Calculated properties

Calculations on sulvanite-type Cu$_3$TaSe$_4$ with HSE06 yield a calculated direct band gap of 2.99 eV.
With HSE06, we obtain for PaTaO5 in C2/c a calculated direct band gap of 4.42 eV.
With HSE06, we obtain for LiPaUO$_6$ in Pbcn a calculated direct band gap of 3.64 eV and a crystallographic density D$_x$ of 8.76 g/cm³.
With HSE06+D3, we obtain for P$_2$O$_3$F$_4$ in Cmcm a calculated direct band gap of 8.02 eV, a crystallographic density D$_x$ of 2.24 g/cm³ and a formation energy with respect to competing phases of 26 meV atom⁻¹.
Calculations on Pb$_4$GaSb$_3$O$_{13}$ in R3m with HSE06 yield a calculated direct band gap of 2.83 eV, a calculated band gap with SOC of 2.10 eV and a calculated minimum direct band gap with spin-orbit coupling of 2.72 eV.
With HSE06, we obtain for SbBO$_3$ in P$\bar{1}$ a calculated direct band gap of 4.23 eV, a calculated band gap with SOC of 3.95 eV and a calculated minimum direct band gap with spin-orbit coupling of 4.21 eV.
With HSE06, we obtain for CuSbOS in P4/nmm a calculated direct band gap of 1.46 eV, a calculated band gap with SOC of 1.00 eV and a calculated minimum direct band gap with spin-orbit coupling of 1.41 eV.
Calculations on Ba$_2$ZrNbO$_6$ in P$\bar{6}$m2 with HSE06 yield a calculated direct band gap of 2.32 eV.
Calculations on BaSn(SO$_4$)$_2$ in P$\bar{3}$ with HSE06 yield a calculated direct band gap of 5.16 eV, a calculated band gap with SOC of 5.05 eV and a calculated minimum direct band gap with spin-orbit coupling of 5.10 eV.
With r²SCAN+U, we obtain for AgCo2O4 in Pmmn a calculated direct band gap of 1.02 eV.
With HSE06, we obtain for RbBeScSe$_3$ in Cmcm a calculated direct band gap of 2.58 eV and a calculated band gap with SOC of 2.43 eV.
With PBE0, we obtain for EuMg2Sb2 in P-3m1 (on the r2SCAN+rVV10 structure) a calculated direct band gap of 2.43 eV.